DFT results

Al6TcSi16SeO48 (space group P1) by r²SCAN+rVV10 => B0 58 GPa
CdHgPCl (space group Pmma) by r²SCAN+rVV10 => B0 32 GPa
AlZr4Ge7 (space group I-4m2) by r2SCAN => B0 118 GPa
CdAs2 (space group P2_1/c) by r²SCAN+rVV10 => B0 50 GPa